Crystal  Space group  Functional  Result
CuCmS2  P21/c  DFT-r2SCAN  energy above the hull (EAH) 0.0 meV per atom; cohesive energy of the solid 4.93 eV per atom; calculated density 8.04 g/cc; total moment μ<sub>tot</sub> 0.00 μB per formula unit; formation enthalpy with spin-orbit coupling -1.517 eV per atom
LiCO<sub>2</sub>Br  Pmmn, #59  r2SCAN+rVV10  energy above the hull (EAH) 47 meV per atom; cohesive energy of the solid 4.78 eV per atom; calculated density 2.52 g/cc
NpCe<sub>2</sub>Na<sub>3</sub>Se<sub>6</sub>  C2/m, #12  r2SCAN+rVV10  energy above the hull (EAH) 0.0 meV per atom; cohesive energy of the solid 4.65 eV per atom; calculated density 5.41 g/cc; formation enthalpy with spin-orbit coupling -1.846 eV per atom
FeSr<sub>2</sub>AsO<sub>6</sub>  Fm-3m, #225  r2SCAN+U  energy above the hull (EAH) 72 meV per atom; calculated density 5.86 g/cc
Te<sub>6</sub>O<sub>11</sub>Br<sub>2</sub>  Cmcm, #63  r2SCAN+rVV10  energy above the hull (EAH) 0.0 meV per atom; cohesive energy of the solid 3.64 eV per atom; calculated density 5.80 g/cc; formation enthalpy with spin-orbit coupling -1.024 eV per atom
GaMg<sub>2</sub>NaS<sub>4</sub>  I-42m, #121  DFT-r2SCAN  energy above the hull (EAH) 32 meV per atom; cohesive energy of the solid 3.77 eV per atom; calculated density 2.45 g/cc
FeTe<sub>3</sub>O<sub>7</sub>Br  P2<sub>1</sub>/c, #14  r2SCAN+U  energy above the hull (EAH) 0.0 meV per atom; calculated density 4.89 g/cc; formation enthalpy with spin-orbit coupling -1.200 eV per atom
UNaCs<sub>2</sub>Br<sub>6</sub>  Fm-3m, #225  r2SCAN+U  energy above the hull (EAH) 2 meV per atom; calculated density 4.33 g/cc
BaCuCO<sub>3</sub>F<sub>2</sub>  Pbcm, #57  DFT-r2SCAN  energy above the hull (EAH) 0.0 meV per atom; cohesive energy of the solid 5.30 eV per atom; calculated density 4.98 g/cc
CuHg2AlS4  I-4  DFT-r2SCAN  energy above the hull (EAH) 16 meV per atom; cohesive energy of the solid 3.12 eV per atom; calculated density 5.90 g/cc; formation enthalpy with spin-orbit coupling -0.596 eV per atom
C<sub>18</sub>H<sub>13</sub>Cl<sub>2</sub>NO<sub>3</sub>  P-1, #2  r2SCAN+rVV10  energy above the hull (EAH) 272 meV per atom; cohesive energy of the solid 5.17 eV per atom; calculated density 1.58 g/cc
C<sub>27</sub>H<sub>26</sub>O<sub>5</sub>S  P1, #1  r2SCAN+rVV10  energy above the hull (EAH) 208 meV per atom; cohesive energy of the solid 5.00 eV per atom; calculated density 1.42 g/cc